## Co2S2Sc7 (space group Imm2)
r2SCAN results
C_abs/V of a small sphere in water (400–700 nm): 17 μm²/μm³
C_abs/V of a small sphere in water (700–1350 nm): 6.2 μm²/μm³